ZrFeRh₄Zn₂ (#123) by r2SCAN meta-GGA => unit cell volume (8 atoms) 114.2 Å³, volume per atom 14.27 Å³